| compound | symmetry | theory | result |
|---|---|---|---|
| Rb2MgBiBr | P4/nmm, no. 129 | rev-vdW-DF2 | volume of the conventional unit cell 383.8 Å³; number of atoms in the cell 10; volume per atom 38.38 Å³ |
| FeBeB | Cmcm, no. 63 | r²SCAN | volume of the unit cell 95.88 Å³; number of atoms in the cell 12; volume per atom 7.990 Å³ |